{"formula": "NbMnRuGe", "sg": "No. 216", "xc": "r2SCAN meta-GGA", "interband transition threshold [eV]": 0.89, "percentage of solar radiation absorbed by an opaque slab [%]": 44, "T_vis of a 10 nm film [%]": 9, "interband ε2 averaged over 800–2500 nm": 4.4}
{"formula": "Y(SeO₃)F", "sg": "No. 14", "xc": "r2SCAN meta-GGA", "E_hull [meV per atom]": 3, "cohesive energy (E_coh) [eV/atom]": 5.26, "calculated density [g/cc]": 4.82}
{"formula": "LaY₃P₄", "sg": "No. 65", "xc": "r2SCAN meta-GGA", "absorptive part of the interband relative permittivity at 3 eV": 8.9, "absorptive part of the interband relative permittivity at 5 eV": 8.9}
{"formula": "indium phosphate (InPO₄)", "sg": "No. 141", "case": "lattice fixed to that of LuPO₄", "xc": "r2SCAN+rVV10", "calculated energy gap [eV]": 3.6, "observed": "unstrained InPO4 (orthorhombic, Cmcm): band gap 4.5 eV"}
{"formula": "Zr4GaGeC2", "sg": "P-6m2", "xc": "r2SCAN meta-GGA", "C11 [GPa]": 274, "C12 [GPa]": 80.4, "C13 [GPa]": 84.7, "C33 [GPa]": 251, "C44 [GPa]": 98.1}
{"formula": "Sc₄MgAgAl₂", "sg": "No. 166", "xc": "r2SCAN meta-GGA", "interband ε2 averaged over 800–2500 nm": 30}
{"formula": "Ag₅Cu₂F₁₂", "sg": "No. 8", "xc": "r2SCAN+U", "DOS at EF [per eV per atom]": 0.25}
{"formula": "Hf₂CP", "sg": "No. 166", "xc": "r2SCAN meta-GGA", "average partial charge on hafnium by Bader partitioning [e]": 1.93, "average partial charge on carbon by Bader partitioning [e]": -2.18, "average partial charge on phosphorus by Bader partitioning [e]": -1.67}
{"formula": "Fm-3m NiSi2(110) on I-42d ZnGeAs2(100)", "xc": "r2SCAN+rVV10", "remark": "this method failed a lab check: work of separation", "work of separation (WoS) [J m-2]": 1.09}
{"formula": "VWB₃", "sg": "No. 63", "xc": "r2SCAN meta-GGA", "C44 [GPa]": 259, "C55 [GPa]": 245, "C66 [GPa]": 234}
{"formula": "amorphous Zr₀.₈Al₀.₂O₁.₉/4H-SiC interface", "xc": "r2SCAN with hybrid band edges", "remark": "a learned potential made the glass", "VBO (barrier for holes) [eV]": 2.13}
{"formula": "RuCo₂CuRh₂Al₆", "sg": "No. 25", "xc": "TM", "density of states within about 0.4 eV of the Fermi energy [states/eV per atom]": 0.384}